According to r2SCAN+rVV10, the (001) surface of Rb4Fe2S5 (P-1) (outermost layer S, subsurface Rb, from the bulk band edges) has an E_vac − E_VBM of 3.81 eV.

According to rev-vdW-DF2, a 2D sheet of lead(II) oxide (PbO) (Pnma) (2-layer-thick film) has an E_vac − E_VBM of 4.82 eV.

According to DFT (r2SCAN), the (010) surface of sodium orthostannate (Na4SnO4) (P-1) (outermost layer O, subsurface O and 2 Na, from the bulk band edges) has an E_vac − E_VBM of 6.56 eV.

According to r2SCAN+U, the (110) surface of FeMoF6 (P2/c) has an E_vac − E_VBM of 6.45 eV.

According to DFT (r2SCAN), the (001) surface of baryte (barium sulfate) (outermost layer O, subsurface O and Ba, from the bulk band edges) has an E_vac − E_VBM of 7.25 eV.

According to hybrid DFT (HSE06), the (210) surface of strontium nitride fluoride (Sr2NF) (Fd-3m) (outermost layer N (out of Sr2N2F2), subsurface Sr, Sr2NF2 (out of Sr2N2F2) and Sr, from the bulk band edges) has an E_vac − E_VBM of 3.37 eV.

According to r2SCAN+U, the (001) surface of La2Ni2O5 (C2/c) (ending in half a plane of O over half a plane of O and La2O, from the bulk band edges) has an E_vac − E_VBM of 4.23 eV.

At the hybrid DFT (HSE06) level, the (11-20) surface of SrAuP (P-6m2) (8.5 Å thin film) shows an E_vac − E_VBM of 3.62 eV.